First-principles data

formula; symmetry; system; functional; remark; result
Y6MoO12; R-3; Mo on Y's site; r²SCAN with HSE06 band edges; further charges may be stable; "unpaired electron count at charge +3 0.00; unpaired electron count at charge +2 1"
normal spinel Mg₂TiO₄; -; O vacancy; r²SCAN with HSE06 band edges; -; "unpaired electron count at charge +2 0.00; unpaired electron count at charge +1 1; unpaired electron count at charge 0 0.00"
MgCd3O4; P-43m; N on O's site; r²SCAN with HSE06 band edges; -; "unpaired electron count at charge +2 1; unpaired electron count at charge +1 2; unpaired electron count at charge 0 1; unpaired electron count at charge -1 0.00"
Sr2O(CN2); R-3m; Sr vacancy; r²SCAN with HSE06 band edges; -; "unpaired electron count at charge -1 1; unpaired electron count at charge -2 0.00"
Ba2 La1 Nb1 O6; C2/m; O vacancy, 4i site at (0.27, 0, 0.2); r²SCAN with HSE06 band edges; further charges may be stable; "unpaired electron count at charge +2 0.00; unpaired electron count at charge +1 1; unpaired electron count at charge 0 0.00"
Al2 C3 N6; R-3c; N vacancy; r²SCAN with HSE06 band edges; further charges may be stable; "unpaired electron count at charge +1 0.00; unpaired electron count at charge 0 1"
H1 O8 P2 Rb1 Zn2; P-1; Rb vacancy; r²SCAN with HSE06 band edges; further charges may be stable; "unpaired electron count at charge 0 1; unpaired electron count at charge -1 0.00"
Ag3 P1 S4; Pmn2₁; S-site As, 4b position, fractional coordinates 0.22, 0.66, 0.57; r²SCAN with HSE06 band edges; further charges may be stable; "unpaired electron count at charge 0 1; unpaired electron count at charge -1 0.00"
Hf3 O8 Zr1; P-1; O-site N, 2i site at (0.05, 0.48, 0.62); r²SCAN with HSE06 band edges; further charges may be stable; "unpaired electron count at charge +3 0.00; unpaired electron count at charge 0 1; unpaired electron count at charge -1 0.00"
Ag3 S4 Ta1; P-43m; S vacancy; r²SCAN+rVV10 with HSE06 band edges; -; "unpaired electron count at charge 0 0.00; unpaired electron count at charge -1 1"
MgCoBO4; Pnma; interstitial Co; r²SCAN with HSE06 band edges; -; "unpaired electron count at charge +3 0.00; unpaired electron count at charge +2 3; unpaired electron count at charge 0 5; unpaired electron count at charge -1 4"
B-Nb2O5; C2/c; Si on Nb's site; r²SCAN with HSE06 band edges; -; "unpaired electron count at charge +3 2; unpaired electron count at charge -1 0.00"
monoclinic Ba₂BiSbO₆; -; Bi-on-Ba antisite; r²SCAN with HSE06 band edges; further charges may be stable; "unpaired electron count at charge +1 0.00; unpaired electron count at charge 0 1"
Mg2 Te3 Zn1; Cc; Zn-on-Te antisite, site 4a: 0.38 0.08 0.14; r²SCAN+rVV10 with HSE06 band edges; -; "unpaired electron count at charge +2 0.00; unpaired electron count at charge +1 1; unpaired electron count at charge 0 0.00; unpaired electron count at charge -1 1; unpaired electron count at charge -2 0.00"
HgCd2Se3; Cc; Se on Cd's site, site 4a at 0.5 0.08 0.5; r²SCAN+rVV10 with HSE06 band edges; further charges may be stable; "unpaired electron count at charge +2 0.00; unpaired electron count at charge +1 1; unpaired electron count at charge 0 0.00"
wurtzite GaSb; P6₃mc; Sb-on-Ga antisite; r²SCAN+rVV10 with HSE06 band edges; further charges may be stable; "unpaired electron count at charge +2 0.00; unpaired electron count at charge +1 1; unpaired electron count at charge 0 0.00"
Be2SnGeAs4; I-4; Sb on Sn's site; r²SCAN with HSE06 band edges; -; "unpaired electron count at charge +1 0.00; unpaired electron count at charge 0 1"
Ag1 In1 Mg2 S4; I-42m; Ag-on-Mg antisite; r²SCAN with HSE06 band edges; -; "unpaired electron count at charge +1 0.00; unpaired electron count at charge 0 1; unpaired electron count at charge -1 0.00"
Al1 F3; Pm-3m; F vacancy; r²SCAN with HSE06 band edges; The perfect crystal gains by a distortion that a defect or a carrier set off in another calculation, so it is probably unstable at 0 K, and these numbers are for the undistorted form; "unpaired electron count at charge +1 0.00; unpaired electron count at charge 0 1; unpaired electron count at charge -1 0.00"
Li3 Nb1 O4; P2/c; Nb-on-Li antisite, Wyckoff 2e, x = 0, y = 0.09, z = 0.25; r²SCAN with HSE06 band edges; further charges may be stable; unpaired electron count at charge -2 2
Ag2 In1 O4 Sc1; P-3m1; In-on-Ag antisite; r²SCAN with HSE06 band edges; further charges may be stable; "unpaired electron count at charge +2 0.00; unpaired electron count at charge +1 1; unpaired electron count at charge 0 0.00"
Cs2 Te2; Pbam; Te-site As; r²SCAN+rVV10 with HSE06 band edges; -; "unpaired electron count at charge 0 1; unpaired electron count at charge -1 0.00"
Er3 K4 O8 Sc1; R-3m; K vacancy, site 3a: 0 0 0; r²SCAN with HSE06 band edges; further charges may be stable; "unpaired electron count at charge 0 1; unpaired electron count at charge -1 0.00"
monoclinic As₂Se₃; P2₁/c; Se-site Br, Wyckoff 4e, x = 0.13, y = 0.62, z = 0.6; r²SCAN+rVV10 with HSE06 band edges; -; "unpaired electron count at charge +1 0.00; unpaired electron count at charge 0 1; unpaired electron count at charge -1 0.00"